Simulation summary

r²SCAN predicts that monoclinic Cu3S2 (Cm) has a free-carrier plasma frequency of 3.36 eV, a √⟨v_F²⟩ of 3.78 ×10⁵ m/s, a product of resistivity and mean free path of 16.9 ×10⁻¹⁶ Ω m², a smallest intraband plasma frequency of 2.55 eV, a highest plasma frequency ω_p in any direction of 4.02 eV and a ρλ along the most favorable axis of 12.0 ×10⁻¹⁶ Ω m². HSE gives monoclinic Mg2Rh (C2/m) a calculated band-gap energy of 0.00 eV.